At the r²SCAN+U level, the (100) surface of BaMnB2O5 [P21/c] (ending in O over Ba) shows a surface energy per unit area of 0.86 J/m2.